First-principles data

Ta2WSe (space group P4/nmm) by r²SCAN+rVV10 → net magnetic moment 0.00 μB/formula unit
kyawthuite (BiSbO$_4$) (space group C2/c, monoclinic) by hybrid DFT (HSE06) → total magnetic moment per formula unit 0.00 μB
Be$_2$Ni$_2$Mn (space group P4mm, tetragonal) by DFT (r2SCAN) (remark: the magnetic order is undecided) → magnetic moment 0.61 μB per formula unit
Ni$_2$Fe$_2$Mn (space group C2/m, monoclinic) by N12 (remark: doubtful; another spin order may be lower) → M$_{tot}$ per f.u. 2.88 μ_B
HfUN$_2$ (space group R$\bar{3}$m, rhombohedral) by DFT (r2SCAN) (remark: the magnetic order is undecided) → total magnetic moment 2.1 μB per formula unit
Ca2FeCoO6 (space group Fm-3m) by DFT (r2SCAN) (remark: another spin order may be lower) → magnetic moment per formula unit 5.67 μB
IrLu$_3$ (space group Pnma, orthorhombic) by r²SCAN+rVV10 → total spin moment 0.00 μB/formula unit
TiHCl (space group R$\bar{3}$m, rhombohedral) by r²SCAN+rVV10 (remark: the magnetic order is undecided) → M$_{tot}$ per f.u. 0.1 μ_B
Al$_5$Ir$_3$La$_2$ (space group Ibam, orthorhombic) by DFT (r2SCAN) → total magnetic moment per formula unit 0.00 μB
GeSiS$_4$ (space group I$\bar{4}$, tetragonal) by DFT (r2SCAN) → M$_{tot}$ per f.u. 0.00 μ_B
Al$_4$CuCoTa$_4$ (space group Amm2, orthorhombic) by hybrid DFT (HSE06) (remark: another spin order may be lower) → total magnetic moment 1.90 μB/formula unit
RbMoOCl5 (space group Imm2) by r²SCAN+rVV10 → total spin moment 0.00 μB/formula unit
Cd$_2$SiO$_4$ (space group Pnma, orthorhombic) by DFT (r2SCAN) → total spin moment 0.00 μB/formula unit
GaAgSeS (space group Cc, monoclinic) by hybrid DFT (HSE06) → magnetic moment 0.00 μB/formula unit
SrCu2F6 (space group P-31m) by DFT (LDA) (remark: another spin order may be lower) → total magnetic moment 2.00 μB per formula unit
SnCrCs$_2$Cl$_6$ (space group P4/mmm, tetragonal) by r²SCAN+rVV10 (remark: the magnetic order is undecided) → magnetic moment 0.00 μB/formula unit
InTiLa$_2$O$_6$ (space group R$\bar{3}$, rhombohedral) by MS-PBEl (remark: another spin order may be lower) → magnetic moment 1.0 μB/formula unit
InTh$_3$ (space group P4$_1$22, tetragonal) by DFT (r2SCAN) → magnetic moment 0.00 μB per formula unit
B2 ZnGd by DFT (r2SCAN) → magnetic moment 7.73 μB/formula unit
LaO$_3$Cl (space group Pcca, orthorhombic) by r²SCAN+rVV10 → M$_{tot}$ 0.00 μB per formula unit
MnNb$_3$ (space group Fm$\bar{3}$m, cubic) by DFT (r2SCAN) → magnetic moment 0.00 μB per formula unit
GaRu$_2$Y$_2$ (space group Immm, orthorhombic) by DFT (r2SCAN) → net moment 0.00 μB/formula unit
PtCoBaP$_2$ (space group I$\bar{4}$m2, tetragonal) by DFT (LDA) (remark: another spin order may be lower) → total magnetic moment 0.69 μB per formula unit
BiY$_3$O$_7$ (space group Cmcm, orthorhombic) by DFT (r2SCAN) → M$_{tot}$ 0.00 μB per formula unit